First-principles data

## cesium calcium manganese bromide CsCaMn2Br8 (P-3, No. 147)
r2SCAN+U+rVV10 results
d_NN(Mn–Br): 2.45 Å
d_NN(Ca–Br): 2.87 Å
d_NN(Cs–Br): 3.91 Å

## MnO6SbZn2 (P1, No. 1)
r2SCAN+U results
principal EFG component V_zz at the Mn site: -2.56 ×10²¹ V/m²
manganese electric field gradient (EFG) asymmetry parameter: 0.26
magnitude of C_Q(Mn): 20.4 MHz
highest Mn NQR frequency: 6.04 MHz
principal EFG component V_zz at the Sb site: -8.86 ×10²¹ V/m²
antimony electric field gradient (EFG) asymmetry parameter: 0.11

## thallium strontium tantalum oxide Tl2SrTa2O7 (I4/mmm, No. 139)
DFT-r2SCAN results
V/N: 15.2 Å³ per atom

## intermetallic BaAu10In2 (Fmmm, No. 69)
DFT-r2SCAN results
principal EFG component V_zz at the Ba site: -0.67 ×10²¹ V/m²
magnitude of C_Q(Ba): 3.83 MHz
highest Ba NQR frequency: 2.14 MHz
principal EFG component V_zz at the In site: -1.02 ×10²¹ V/m²
indium electric field gradient (EFG) asymmetry parameter: 0.45

## Ba2YbOsO6 (Fm-3m)
DFT-r2SCAN results
formation energy per atom: -2.68 eV/atom

## BClMg2N2 (C2/c, No. 15), lattice fixed to that of Mg2BN2Br
B3LYP results
lowest zone-center optical phonon frequency (negative if imaginary): 71.86 cm^-1

## As2O8Pb3 (R-3m, No. 166)
DD-RSH-CAM with spin-orbit coupling results
calculated DD-RSH-CAM direct–fundamental gap difference E_g,dir − E_g: 0.15 eV

## Al2Ca2O7Si (P21, No. 4)
r2SCAN+U ΔSCF results
Ce³⁺ Stokes shift: 0.32 eV

## scandium zirconium sulfide ScZrS3 (P-6c2, No. 188)
DFT-r2SCAN results
⟨q_Bader⟩(Sc): 1.78 e
⟨q_Bader⟩(Zr): 1.98 e
⟨q_Bader⟩(S): -1.25 e

## lutetium aluminum oxide Lu3AlO6 (Cmc21, No. 36)
DFT-HSE06 results
unit-cell parameter a: 8.687 Å
unit-cell parameter b: 10.87 Å
c-axis length: 5.284 Å
volumetric mass density: 8.627 g/cm3
mean NN distance: 1.966 Å
smallest first-neighbour distance of lutetium: 2.152 Å

## cerium hafnium oxide CeHf3O8 (P-1, No. 2), substitutional N on the O site, atomic position 2i: 0.01, 0.48, 0.12
r2SCAN with HSE06 band edges results
charge-state transition level (2+/3+) referenced to the VBM: 1.37 eV
charge-state transition level (2+/3+) under the CBM: 2.55 eV

## intermetallic Ag5In4 (P-1, No. 2)
DFT-r2SCAN results
elastic constant C11: 91.6 GPa
elastic constant C12: 64.1 GPa
elastic constant C13: 59.9 GPa
elastic constant C22: 111 GPa
elastic constant C23: 65.6 GPa
elastic constant C33: 71.4 GPa

## Ag2MgS4Si (Pc, No. 7), neutral S vacancy
DFT-r2SCAN results
net magnetic moment of the vacancy supercell relative to the pristine supercell: 0.00 μB

## NaYbS2 (R-3m), (10-11) surface, ending in half a plane of S over half a plane of Yb, half a plane of S and Na
DFT-r2SCAN results
atom-projected moment m of the Yb atoms closest to the surface: 0.70 μB

## ordered Hg0.25Zn0.75S0.5Se0.5 (Pm, No. 6)
DFT-PBEsol results
remark: doubtful
static relative permittivity: 11.7

## potassium platinum carbide K2PtC2 (P-3m1, No. 164)
r2SCAN + spin-orbit coupling results
remark: The undoped crystal's own electrons and holes change the coefficient by 10 μV/K or more up to 10¹⁸ per cm³ at 600 K and up to 10¹⁹ at 900 K, and the second set's often at heavier doping and lower temperature too. Those values hang on the gap, and on giving electrons and holes the same relaxation time. r2SCAN usually makes a gap too narrow. HSE06 gives these bands a gap of 1.32 eV
ratio of a-axis electrical conductivity to relaxation time at 600 K without doping: 0.0032 ×10¹⁸ per Ω m s
ratio of a-axis electrical conductivity to relaxation time at 900 K without doping: 0.061 ×10¹⁸ per Ω m s
intrinsic c-axis conductivity normalised by the relaxation time τ at 600 K: 0.038 ×10¹⁸ per Ω m s
intrinsic c-axis conductivity normalised by the relaxation time τ at 900 K: 0.76 ×10¹⁸ per Ω m s

## barium titanium selenide Ba3Ti2Se6 (I4/mmm, No. 139)
MACE-MPA-0 (machine-learned potential) results
formation energy per atom: -1.61 eV/atom

## C14H18N4 (Pc, No. 7)
r2SCAN+rVV10 results
energy separation between the two highest valence bands: 0.00 eV

## As5Ba8S (I-4, No. 82)
r2SCAN+rVV10 results
formation energy per atom: -1.51 eV/atom

## intermetallic MgRhPdZn(110) slab (F-43m, No. 216), 8.6-Å-thick slab
vdW-DF-C09 results
remark: doubtful: it includes the strain energy of another functional's geometry
specific surface energy: 1.94 J/m2

## silver magnesium gallium fluoride AgMgGaF6 (P-31c, No. 163), Ag-on-Mg antisite
r2SCAN with HSE06 band edges results
remark: further charges may be stable
zero-phonon line for electron capture in charge state 0: 2.90 eV
Franck-Condon shift d_FC for capture of an electron by a center of charge 0: 1.21 eV
average phonon energy ⟨ħω⟩ for electron trapping at a defect of charge 0: 43 meV
classical nonradiative multiphonon (NMP) barrier for electron capture in charge state 0: 0.58 eV
emission maximum assuming radiative electron capture by a center of charge 0: 1.68 eV
emission FWHM at 300 K for electron capture in charge state 0: 0.65 eV

## potassium sodium iron hydride KNa3FeH6 (R-3m, No. 166)
DFT-r2SCAN results
energy above the convex hull: 38 meV atom⁻¹
cohesive energy E_c: 2.27 eV/atom
volumetric mass density: 1.81 g/cm3

## silver telluride Ag2Te (P4/nmm, No. 129)
DFT-r2SCAN results
Fermi-level density of states g(E_F) in the presence of SOC: 0.07 per eV per atom

## LaPt4Sn2 (I4/mcm)
DFT-r2SCAN results
L*: 77
a*: 2
color parameter b*: 1
C* (CIELAB color): 2